Calculated properties

Formula  Symmetry  Theory  Result
Br₆Cs₂KV  Fm3̄m, No. 225  r2SCAN+U+rVV10  V magnetic moment 1.84 μB
LiClO₄·H₂O  C2/c, No. 15  r2SCAN meta-GGA  chlorine electric field gradient (Vzz) -0.75 ×10²¹ V/m²; Cl-site field-gradient asymmetry parameter 0.25; Cl quadrupolar coupling magnitude 1.48 MHz; highest Cl NQR frequency 0.746 MHz